DFT results

crystal	space group	theory	result
HfWTe8	P422	PBE	conventional cell volume 303.8 Å³; number of atoms in the cell 10; volume per atom 30.38 Å³
HfZr2CrC4	C2/m	MACE-MPA-0 (machine-learned potential)	conventional cell volume (Z = 2) 189.5 Å³
La3In4Cl	I4/mcm	PBEsol	conventional cell volume 865.7 Å³; number of formula units Z 4
BaVBr6	R-3	PBEsol	conventional cell volume (hexagonal axes) 667.5 Å³; number of atoms in the cell 24
hcp Y	P63/mmc	LDA	conventional cell volume 59.68 Å³; number of atoms in the cell 2
Na4Ag4Se2TeS	I4mm	MACE-MPA-0 (machine-learned potential)	conventional cell volume 546.8 Å³; number of formula units Z 2; volume per atom 22.78 Å³
Lu2HgS4	P-1	r2SCAN+rVV10	conventional cell volume 171.6 Å³; number of formula units Z 1
MnNi3	P63/mmc	r2SCAN	conventional cell volume (8 atoms) 89.84 Å³
Mg2Ge4Te3Se3	Cm	PET-OMAD-S (machine-learned potential)	conventional cell volume 574.7 Å³; number of formula units Z 2
Hf2IrN2	I4/mmm	r2SCAN	conventional cell volume 123.3 Å³; number of formula units Z 2; volume per atom 12.33 Å³
Li2ZnSiO4	Pmn21	r2SCAN	conventional cell volume (16 atoms) 161.0 Å³; volume per atom 10.06 Å³
BaCaH4	Pmc21	r2SCAN	conventional cell volume 179.9 Å³; number of formula units Z 2; volume per atom 14.99 Å³
CoCr2TiO6	R3	r2SCAN+U	conventional cell volume (hexagonal axes) 300.3 Å³; number of formula units Z 3; volume per atom 10.01 Å³
Cu2InAuSn2	P-4m2	r2SCAN+rVV10	conventional cell volume 118.5 Å³; number of formula units Z 1
YPo	Fm-3m	PET-MAD-S 1.6 (machine-learned potential)	conventional cell volume (Z = 4) 253.4 Å³
PuPd8	I4/mmm	r2SCAN	conventional cell volume (18 atoms) 288.2 Å³